DFT results

[DFT (PBE)] Cs₂Zn₃N₂Te [No. 191]: unit cell volume = 251.2 Å³, number of atoms in the cell = 8